LuRbSe₂ [R3̄m]
functional: r2SCAN+rVV10
vib. entropy (50 K): 25.6 J/(mol K)
vib. entropy (100 K): 69.6 J/(mol K)
vib. entropy (200 K): 130.4 J/(mol K)
vib. entropy (298 K): 168.4 J/(mol K)
vib. entropy (600 K): 237.2 J/(mol K)
vib. entropy (1000 K): 287.6 J/(mol K)

ZnCoPdO4 [Imma]
functional: r2SCAN+U
molar heat capacity at constant volume at 50 K: 16.1 J/(mol K)
molar heat capacity at constant volume at 100 K: 50.4 J/(mol K)
molar heat capacity at constant volume at 200 K: 104.3 J/(mol K)
molar heat capacity at constant volume at 298 K: 133.7 J/(mol K)
molar heat capacity at constant volume at 600 K: 162.4 J/(mol K)
molar heat capacity at constant volume at 1000 K: 170.1 J/(mol K)